formula & space group & functional & unit cell volume (Z = 8) [Å³] \\
\hline
Sn₄GeSbI & F222 & r2SCAN & 1854 \\